DFT results

## tetragonal CaAs$_4$ [P4$_1$2$_1$2, #92]
r2SCAN+SOC results
spin-splitting energy ΔE (VB): 12 meV
VB spin-splitting coefficient α: 0.10 eV Å
SOC-induced conduction-band spin splitting: 7 meV

## cubic BiAg$_4$Mg [F$\bar{4}$3m, #216]
r²SCAN results
shear elastic modulus: 21.9 GPa
Young's modulus (Y): 60.0 GPa
Poisson ratio (ν): 0.37
crystal density: 9.00 g/cm³
K: 78.3 GPa
universal elastic anisotropy index: 0.17

## orthorhombic Al$_3$GaSb$_3$As [Pmm2, #25]
r2SCAN+D4 results
hole conductivity effective mass (directional harmonic mean): 0.182 m0
highest phonon frequency at q = 0 for the cell used in the calculation: 351.6 1/cm
mixing enthalpy with respect to Pmm2 GaAl$_3$As$_4$ and Pmm2 GaAl$_3$Sb$_4$: 30.13 meV/atom

## orthorhombic ordered Sr$_{0.25}$Ca$_{0.75}$S [Cmmm, #65], hole transport
HSE06+SOC results
thermoelectric power at 300 K and a carrier density of 1e+18 cm⁻³: 522 uV/K
thermoelectric power at 300 K and a carrier density of 1e+19 cm⁻³: 327 uV/K
thermoelectric power at 300 K and a carrier density of 1e+20 cm⁻³: 154 uV/K
thermoelectric power at 300 K and a carrier density of 1e+21 cm⁻³: 57 uV/K

## triclinic Mn$_3$FeSn$_2$P$_6$O$_{24}$ [P1, #1]
r2SCAN+U results
Sn 5p orbital occupancy per atom: 0.9
band center ε_5p − E$_{VBM}$ of occupied Sn states: -7.29 eV
P 3p orbital occupancy per atom: 1.1
band center ε_3p − E$_{VBM}$ of occupied P states: -6.54 eV
O 2p orbital occupancy per atom: 5.1
band center ε_2p − E$_{VBM}$ of occupied O states: -4.43 eV

## Sb2SeTe2, neutral Te-on-Sb antisite (next to 2 Se and 4 Te) in a sheet, 20-atom cell
HISS results
remark: doubtful
calculated widest gap in the density of states around E$_F$: 0.292 eV
total spin magnetic moment of the cell: 0.999 μ_B

## rhombohedral Bi$_2$Ge$_2$Te$_5$ [R3m, #160], at 600 K
r2SCAN+rVV10 results
κ$_{lat}$ (a axis): 0.96 W/(m K)
κ$_L$,b: 0.96 W/(m K)

## BeMoN2 [P63mc]
r²SCAN results
d$_{NN}$(Be–N): 1.61 Å
d$_{NN}$(Mo–N): 2.05 Å

## trigonal Ta$_2$N(10$\bar{1}$1) surface [P$\bar{3}$1m, #162], 6.7 Å film
vdW-DF-cx results
E$_{vac}$ − E$_F$: 3.1 eV

## Rb4CuAuP2 [C2/m]
r2SCAN+rVV10 results
energy separation ΔE to the next valence band: 0.46 eV

## Hf2Pd3Ag [P4mm], -0.5% uniaxial strain along [001]
PBEsol+SOC results
density of states within about 0.2 eV of the Fermi energy: 0.377 states/eV per atom

## Y3Rh2Ge7 [Cmmm]
r²SCAN results
reflectivity for light of wavelength 450 nm: 57 %
reflectivity for light of wavelength 550 nm: 55 %
reflectivity for light of wavelength 633 nm: 57 %
reflectivity for light of wavelength 650 nm: 57 %

## orthorhombic GaLa$_4$Si$_3$ [Pmm2, #25]
r²SCAN results
mean atoms-in-molecules (AIM) charge on La: 1.22 e
mean atoms-in-molecules (AIM) charge on Ga: -1.04 e
mean atoms-in-molecules (AIM) charge on Si: -1.28 e

## orthorhombic ZrNiBa$_2$S$_5$ [Cmc2$_1$, #36]
r2SCAN+rVV10 results
energy above the ground-state hull: 55 meV/atom
atomisation energy per atom: 5.22 eV/atom
crystal density: 4.42 g/cm³

## monoclinic Zn$_2$Li$_3$SbO$_6$ [C2/m, #12], V$_{Li}$ defect, site 2a at 0 0 0, in the growth that favours it most
r2SCAN with HSE06 band edges results
remark: further charges may be stable
ΔH$_f$ (E$_F$ = E$_{VBM}$ + E$_g$/2): 0.64 eV

## Mg4NiO5 [C2/m], at 600 K
r2SCAN+U results
κ$_{lat}$ (a axis): 11 W/(m K)
κ$_L$,b: 14 W/(m K)
lattice thermal conductivity along the c axis: 10 W/(m K)

## Ti2V2Al [I4/mmm]
r²SCAN results
absorption cross section per unit volume of a small sphere in water from 400 to 700 nm: 12 μm²/μm³
absorption cross section per unit volume of a small sphere in water from 700 to 1350 nm: 4.1 μm²/μm³

## tetragonal CdY$_2$Ge$_2$ [P4/mbm, #127]
r²SCAN results
formation energy from the elements: -0.8 eV/atom

## stannite ZnCu$_2$GeSe$_4$ [I$\bar{4}$2m, #121]
r²SCAN results
mean linear thermal expansivity at 100 K: 5.7 10⁻⁶/K
mean linear thermal expansivity at 200 K: 9.2 10⁻⁶/K
mean linear thermal expansivity at 300 K: 10.1 10⁻⁶/K
mean linear thermal expansivity at 400 K: 10.4 10⁻⁶/K
mean linear thermal expansivity at 500 K: 10.6 10⁻⁶/K
mean linear thermal expansivity at 700 K: 10.8 10⁻⁶/K

## orthorhombic MnSmCsSe$_3$ [Cmcm, #63]
r2SCAN+rVV10 results
rms atomic displacement of cesium per Cartesian direction at 0 K: 0.050 Å
rms atomic displacement of samarium per Cartesian direction at 0 K: 0.038 Å
rms atomic displacement of manganese per Cartesian direction at 0 K: 0.049 Å
rms atomic displacement of selenium per Cartesian direction at 0 K: 0.045 Å

## orthorhombic FeSe$_2$, V$_{Fe}$ defect, in the growth that favours it most
r2SCAN with HSE06 band edges results
remark: further charges may be stable
formation energy in the +1 charge state with the Fermi level at the valence band maximum: 0.52 eV
formation energy in the 0 charge state with the Fermi level at the valence band maximum: 0.93 eV
formation energy in the -1 charge state with the Fermi level at the valence band maximum: 1.67 eV
formation energy in the -2 charge state with the Fermi level at the valence band maximum: 2.54 eV

## rhombohedral AuPd$_2$Fe [R3m, #160]
r²SCAN results
m(Fe): 3.33 μ_B

## FrGdTe2 [R-3m], 155Gd Mössbauer spectrum
r2SCAN+rVV10 results
Gd isomer shift relative to the SmPd$_3$ source: 0.54 mm/s
Mössbauer quadrupole coupling of gadolinium: 0.54 mm/s
main component V$_{zz}$ of the EFG tensor at Gd: 1.23 ×10²¹ V/m²
asymmetry parameter of the electric field gradient at Gd: 0.05

## tetragonal CrGaPdO$_6$ [P4$_2$nm, #102]
r²SCAN results
√⟨u_c²⟩ of Pd at 298 K: 0.045 Å
root mean square atomic displacement (Pd, ⊥ c, 298 K): 0.049 Å
√⟨u_c²⟩ of Ga at 298 K: 0.054 Å
root mean square atomic displacement (Ga, ⊥ c, 298 K): 0.066 Å
√⟨u_c²⟩ of Cr at 298 K: 0.051 Å
root mean square atomic displacement (Cr, ⊥ c, 298 K): 0.062 Å

## tetragonal MnRh$_2$Si [P4/mmm, #123]
r²SCAN results
bare Drude plasma energy: 3.34 eV
lowest principal unscreened plasma frequency: 3.26 eV
position of the lowest plasmon resonance: 19.92 eV
solar absorptance α$_s$ (opaque): 44 %
visible light transmittance of a 10 nm film: 19 %
hyperbolic spectral bandwidth Δ(ħω): 0.00 eV

## MnSnSb2O8 [Cmmm]
r²SCAN results
d$_{NN}$(Sb–O): 1.96 Å
d$_{NN}$(Sn–O): 2.03 Å
d$_{NN}$(Mn–O): 2.10 Å

## monoclinic KO$_3$Br [P2$_1$/m, #11]
DFT-LDA results
calculated band gap: 4.2 eV

## TaPNCl7 [P21/c], neutral Cl vacancy, site 4e at 0.21 0.0 0.41, Cl-rich
r2SCAN+rVV10 results
defect formation enthalpy ΔH$_f$: 2.5 eV

## trigonal AlCdRbBr$_6$ [P312, #149]
r2SCAN-L results
formation energy from the elements: -1.4 eV/atom

## orthorhombic PtTa [Pmma, #51]
r²SCAN results
stiffness coefficient c$_{11}$: 471 GPa
stiffness coefficient c$_{12}$: 131 GPa
stiffness coefficient c$_{13}$: 177 GPa
stiffness coefficient c$_{22}$: 530 GPa
stiffness coefficient c$_{23}$: 147 GPa
stiffness coefficient c$_{33}$: 458 GPa

## trigonal WAlYO$_6$ [P312, #149]
r²SCAN results
frequency of the lowest Γ-point optical mode (negative values denote imaginary frequencies): 126.5 1/cm
mean electronic dielectric constant ε$_∞$: 4.170
zero-frequency electronic refractive index (directional average): 2.042
signed birefringence (n$_ε$ − n$_ω$): -0.090

## monoclinic Zn$_2$HgSe$_3$ [Cc, #9]
r2SCAN+SOC results
remark: The undoped crystal's own electrons and holes change the coefficient by 10 μV/K or more up to 10¹⁸ per cm³ at 900 K, and the second set's often at heavier doping and lower temperature too. Those values hang on the gap, and on giving electrons and holes the same relaxation time. r2SCAN usually makes a gap too narrow. HSE06 gives these bands a gap of 1.32 eV
electrical conductivity per relaxation time σ/τ of the undoped material in its most conductive direction at 600 K: 0.0016 ×10¹⁸ per Ω m s
electrical conductivity per relaxation time σ/τ of the undoped material in its most conductive direction at 900 K: 0.040 ×10¹⁸ per Ω m s
undoped electrical conductivity over relaxation time along the second principal axis at 600 K: 0.0015 ×10¹⁸ per Ω m s
undoped electrical conductivity over relaxation time along the second principal axis at 900 K: 0.037 ×10¹⁸ per Ω m s
intrinsic conductivity per relaxation time σ/τ at 600 K along the least conductive axis: 0.0015 ×10¹⁸ per Ω m s
intrinsic conductivity per relaxation time σ/τ at 900 K along the least conductive axis: 0.037 ×10¹⁸ per Ω m s